DFT results

At the rev-vdW-DF2 level, PtPdSe4 (P21/c) shows a cell volume (Z = 2) of 267.2 Å³ and a volume per atom of 22.27 Å³.

At the HSE06 level, the Lu-Al-Sn compound LuAlSn (P$\bar{6}$m2) shows a unit cell volume of 67.00 Å³ and a number of atoms in the cell of 3.

According to GAM, Li3VO4 (I-42m) has a unit-cell volume of 177.9 Å³, a number of formula units Z of 2 and a volume per atom of 11.12 Å³.

At the PBEsol level, the yttrium scandium indium nitride Y$_2$Sc$_2$InN$_5$ (I4mm) shows a unit cell volume (20 atoms) of 256.3 Å³.

According to PET-OMat-S (machine-learned potential), the Mo-Fe compound Mo$_2$Fe (Fmmm) has a cell volume of 172.5 Å³ and a number of formula units Z of 4.

At the r2SCAN+U level, rhombohedral iron(III) fluoride (R$\bar{3}$c) shows a unit cell volume (hexagonal axes) of 307.4 Å³ and a number of atoms in the cell of 24.

According to BEEF-vdW, the Ba-Pt-Au compound Ba$_4$PtAu (C2/m) has a unit cell volume of 591.6 Å³, a number of formula units Z of 2 and a volume per atom of 49.30 Å³.

According to PET-OMat-S+D3(BJ) (machine-learned potential), Cd$_5$STe$_4$ (Imm2) has a volume of the unit cell of 650.6 Å³ and a number of formula units Z of 2.

According to MACE-MPA-0+D3(BJ) (machine-learned potential), Sn$_3$SiO$_8$ (Pmmm) has a volume of the conventional unit cell of 135.3 Å³ and a number of formula units Z of 1.

According to r2SCAN+rVV10, the francium rhenium chloride Fr$_2$ReCl$_6$ (Fm$\bar{3}$m) has a unit cell volume (Z = 4) of 1102 Å³ and a volume per atom of 30.60 Å³.

At the PBEsol level, Pb$_4$SeS$_3$ (Pm$\bar{3}$m) shows a volume of the unit cell of 221.4 Å³ and a number of formula units Z of 1.

According to rVV10, the mercury beryllium sulfide HgBeS$_2$ (P$\bar{6}$m2) has a unit cell volume of 162.4 Å³, a number of atoms in the cell of 8 and a volume per atom of 20.30 Å³.